Calculated properties

HfNi2Ga/AlGaAs2(110) Schottky contact / r²SCAN / specific interface energy γi 0.72 J/m^2